Computed values

Co2PO4 in I-42d
functional: DFT (r2SCAN)
unit cell volume: 311.6 Å³
number of atoms in the cell: 28
volume per atom: 11.13 Å³

gold(III) phosphate in C2/c
functional: DFT (r2SCAN)
unit cell volume: 340.1 Å³
number of formula units Z: 4
volume per atom: 14.17 Å³

La3Nb4C5 in Immm
functional: DFT (r2SCAN)
unit cell volume (Z = 2): 431.3 Å³
volume per atom: 17.97 Å³

Th2CN in R-3m
functional: DFT (LDA)
unit cell volume (hexagonal axes): 211.4 Å³
number of atoms in the cell: 12
volume per atom: 17.62 Å³

Sc3BiTe2 in I4/mmm
functional: DFT (r2SCAN)
unit cell volume (12 atoms): 312.6 Å³

Ta2Nb2CN3 in Cm
functional: SevenNet-l3i5 (machine-learned potential)
unit cell volume: 175.6 Å³
number of formula units Z: 2
volume per atom: 10.97 Å³

ordered Mg0.5Cd0.5Te in I-42d
functional: r2SCAN+D3(BJ)-ATM
unit cell volume: 543.9 Å³
number of atoms in the cell: 16

LiTlCd2O4 in Cm
functional: DFT (r2SCAN)
unit cell volume: 237.3 Å³
number of formula units Z: 2

Ba2HfTe4 in I4/mmm
functional: RPBE
unit cell volume: 557.3 Å³
number of atoms in the cell: 14

CoVS3 in P21/m
functional: DFT (r2SCAN)
unit cell volume: 151.0 Å³
number of atoms in the cell: 10
volume per atom: 15.10 Å³

ScGaO3 in R-3
functional: DFT (PBE)
unit cell volume (hexagonal axes, Z = 6): 330.7 Å³

MgNb3N4 in Cmmm
functional: DFT (r2SCAN)
unit cell volume: 167.4 Å³
number of formula units Z: 2

ScSeF in P4/nmm
functional: hybrid DFT (HSE06)
unit cell volume (6 atoms): 90.66 Å³
volume per atom: 15.11 Å³

ScZn2 in P6/mmm
functional: MACE-MPA-0 (machine-learned potential)
unit cell volume: 52.53 Å³
number of formula units Z: 1
volume per atom: 17.51 Å³

Ag2GaAl6 in C2/m
functional: DFT (r2SCAN)
unit cell volume: 297.8 Å³
number of atoms in the cell: 18

TaFeCo4 in F-43m
functional: DFT (PBEsol)
unit cell volume (24 atoms): 277.5 Å³

β-Ga2Se3 in Cc
functional: DFT (LDA)
unit cell volume (20 atoms): 470.4 Å³
volume per atom: 23.52 Å³

KNaLi2Se2 in P4mm
functional: hybrid DFT (HSE06)
unit cell volume: 135.1 Å³
number of formula units Z: 1

Tl3VO4 in Imm2
functional: DFT (r2SCAN)
unit cell volume: 314.6 Å³
number of atoms in the cell: 16

IrRu3 in Pm-3m
functional: DFT (r2SCAN)
unit cell volume: 55.02 Å³
number of formula units Z: 1

K3BAs2 in C2/c
functional: DFT (r2SCAN)
unit cell volume (Z = 4): 744.2 Å³

Sc6Pd4CuAg in I4/mmm
functional: PET-MAD-S 1.6 (machine-learned potential)
unit cell volume (Z = 2): 434.4 Å³
volume per atom: 18.10 Å³

W3Re in Immm
functional: DFT (r2SCAN)
unit cell volume: 125.4 Å³
number of atoms in the cell: 8

CuAgAu4Zn2 in R-3m
functional: DFT (r2SCAN)
unit cell volume (hexagonal axes, 24 atoms): 379.7 Å³

HfZrNi8As4 in Cmmm
functional: DFT (r2SCAN)
unit cell volume: 366.3 Å³
number of atoms in the cell: 28
volume per atom: 13.08 Å³

6R-CaSi2 in R-3m
functional: DFT (PBEsol)
unit cell volume (hexagonal axes): 385.1 Å³
number of atoms in the cell: 18

chalcopyrite silver gallium telluride
functional: DFT (PBE)
unit cell volume (16 atoms): 506.3 Å³
volume per atom: 31.64 Å³

CuSnO2 in P4/nmm
functional: PBE+D3(BJ)
unit cell volume: 115.1 Å³
number of formula units Z: 2

Ba2CaCuSb2F14 in C2/c
functional: r2SCAN+U
unit cell volume: 1240 Å³
number of atoms in the cell: 80

Mg4ZnSe5 in R3m
functional: mBEEF
unit cell volume (hexagonal axes): 767.7 Å³
number of formula units Z: 3

TiCr2Mn3 in P4/mmm
functional: DFT (r2SCAN)
unit cell volume: 85.26 Å³
number of formula units Z: 1

Y2CoNiSn in Pm
functional: PET-OMat-S (machine-learned potential)
unit cell volume: 101.3 Å³
number of formula units Z: 1